Computed values

Within PBEsol, RuPt in Pmma is found to have a density of electronic states g(E) within roughly 0.2 eV on either side of the Fermi level of 1.539 states/eV per atom and a mean Fermi speed of 3.043 10⁵ m/s.